- Pd$_3$Se$_2$ (space group #155), at 7.5 gigapascals: HSE lowest zone-center optical phonon frequency (negative if imaginary) 126.1 cm^-1